1. C15H14CoN2O4 (space group P-1): r2SCAN+rVV10 elastic constant (C11) 24.5 GPa, elastic constant (C12) 13.0 GPa, elastic constant (C13) 32.1 GPa, elastic constant (C22) 33.9 GPa, elastic constant (C23) 12.3 GPa, elastic constant (C33) 72.5 GPa
2. Hf9Mo4Ni (space group P63/mmc): DFT-r2SCAN elastic constant (C11) 216 GPa, elastic constant (C12) 106 GPa, elastic constant (C13) 116 GPa, elastic constant (C33) 232 GPa, elastic constant (C44) 55.3 GPa
3. IrIn2Ga (space group I4_1/amd): DFT-r2SCAN elastic constant (C11) 169 GPa, elastic constant (C12) 20.1 GPa, elastic constant (C13) 12.1 GPa, elastic constant (C33) 218 GPa, elastic constant (C44) 15.3 GPa, elastic constant (C66) 5.6 GPa
4. CaNi2GeAs (space group I4mm): DFT-r2SCAN elastic constant (C11) 187 GPa, elastic constant (C12) 42.3 GPa, elastic constant (C13) 68.6 GPa, elastic constant (C33) 150 GPa, elastic constant (C44) 49.0 GPa, elastic constant (C66) 28.6 GPa
5. Cu2TiF8 (space group C2/m): DFT-r2SCAN elastic constant (C44) 15.7 GPa, elastic constant (C55) 16.2 GPa, elastic constant (C66) 24.1 GPa, elastic constant (C15) -22.4 GPa, elastic constant (C25) -3.0 GPa, elastic constant (C35) -4.8 GPa
6. La2WMoC3 (space group Cm): DFT-r2SCAN elastic constant (C44) 82.4 GPa, elastic constant (C55) 88.7 GPa, elastic constant (C66) 86.6 GPa, elastic constant (C15) 7.8 GPa, elastic constant (C25) 9.2 GPa, elastic constant (C35) 37.1 GPa
7. C12H8Ag2FeN8 (space group C2/c): r2SCAN+rVV10 elastic constant (C46) 0.4 GPa
8. Mg3Rh2Zn4 (space group C2/m): DFT-r2SCAN elastic constant (C46) 1.8 GPa
9. CaSn2 (space group R-3m): DFT-r2SCAN elastic constant (C11) 78.0 GPa, elastic constant (C12) 23.0 GPa, elastic constant (C13) 22.0 GPa, elastic constant (C33) 78.7 GPa, elastic constant (C44) 30.3 GPa, elastic constant (C14) 1.8 GPa
10. ZrMnPt6 (space group P4/mmm): DFT-r2SCAN elastic constant (C11) 323 GPa, elastic constant (C12) 180 GPa, elastic constant (C13) 188 GPa, elastic constant (C33) 323 GPa, elastic constant (C44) 119 GPa, elastic constant (C66) 109 GPa
11. Ca3Rh4Sn2 (space group C2/m): DFT-r2SCAN elastic constant (C44) 33.2 GPa, elastic constant (C55) 27.1 GPa, elastic constant (C66) 25.3 GPa, elastic constant (C15) 0.7 GPa, elastic constant (C25) 8.3 GPa, elastic constant (C35) 17.6 GPa
12. Pb(N3)Br (space group Pnma): DFT-r2SCAN elastic constant (C11) 42.1 GPa, elastic constant (C12) 28.8 GPa, elastic constant (C13) 20.0 GPa, elastic constant (C22) 56.3 GPa, elastic constant (C23) 20.1 GPa, elastic constant (C33) 30.3 GPa
13. Sr2Sn3O8 (space group C2/m): DFT-r2SCAN elastic constant (C11) 160 GPa, elastic constant (C12) 60.4 GPa, elastic constant (C13) 78.9 GPa, elastic constant (C22) 211 GPa, elastic constant (C23) 104 GPa, elastic constant (C33) 193 GPa
14. BiScIn2S6 (space group P2_1/m): r2SCAN+rVV10 elastic constant (C11) 56.2 GPa, elastic constant (C12) 17.0 GPa, elastic constant (C13) 19.9 GPa, elastic constant (C22) 96.4 GPa, elastic constant (C23) 26.2 GPa, elastic constant (C33) 64.6 GPa
15. Ba2C2I (space group P-1): r2SCAN+rVV10 elastic constant (C11) 52.5 GPa, elastic constant (C12) 25.1 GPa, elastic constant (C13) 23.9 GPa, elastic constant (C22) 48.6 GPa, elastic constant (C23) 24.1 GPa, elastic constant (C33) 44.0 GPa
16. Y3CoIn (space group P-1): DFT-r2SCAN elastic constant (C24) 2.3 GPa, elastic constant (C25) -0.6 GPa, elastic constant (C26) 7.8 GPa, elastic constant (C34) 5.0 GPa, elastic constant (C35) 1.6 GPa, elastic constant (C36) -1.1 GPa